DFT results

indium fluoride (InF3) (R-3c, rhombohedral) by DFT-PBEsol (remark: doubtful) -> mean linear thermal expansion coefficient at 300 K 32.62 10⁻⁶/K, thermal expansion coefficient across the c axis at 300 K 55.76 10⁻⁶/K, thermal expansion coefficient along the c axis at 300 K -13.67 10⁻⁶/K